Calculated properties

GGA-PBEsol run on TaSbO5 in Pmc21 finished: volume of the conventional unit cell = 193.2 Å³, number of formula units Z = 2